Ba4HfO6 [R-3c], (01-12) surface, ending in O over Ba and HfO, from the bulk band edges by DFT (r2SCAN) -> VBM depth below vacuum 4.57 eV
CaHfO$_3$/Y$_{0.5}$Bi$_{0.5}$ScO$_3$ heterojunction (substrate: Y$_{0.5}$Bi$_{0.5}$ScO$_3$(001)) by a dielectric-dependent hybrid + SOC -> VBO (CaHfO$_3$ − Y$_{0.5}$Bi$_{0.5}$ScO$_3$) -1.37 eV, calculated band gap of CaHfO$_3$ 6.70 eV, calculated band gap of Y$_{0.5}$Bi$_{0.5}$ScO$_3$ 4.20 eV
orthorhombic Li$_2$MgBr$_4$ [Cmmm, No. 65], holes in the valence band by HSE06 + SOC -> maximum PF/τ at 300 K 13 ×10¹⁰ W/(m K² s), maximum PF/τ at 600 K 30 ×10¹⁰ W/(m K² s), maximum PF/τ at 900 K 44 ×10¹⁰ W/(m K² s)
orthorhombic MnCoAl$_{12}$(100) surface [Amm2, No. 38], Al-terminated, with 2 Al beneath by DFT (r2SCAN) -> workfunction 4.02 eV
Ti4V2O9 [Cc] by r²SCAN+U -> mean atomic volume 10.6 Å³/atom
hexagonal SrPd$_2$Ag$_3$ [P6/mmm, No. 191] by Meep, on r²SCAN -> wire-grid polarization extinction ratio (PER) at 365 nm 22.6 dB, optical transmittance of the wire grid at a wavelength of 365 nm 65 %
amorphous Hf59Si23Y18 oxide by r²SCAN+rVV10 (remark: a learned potential made the glass) -> mass per unit volume 7.06 g/cm^3
trigonal Ge$_3$S$_2$Se$_4$ [P$\bar{3}$m1, No. 164] by rev-vdW-DF2 -> mean atomic volume 21.9 Å³/atom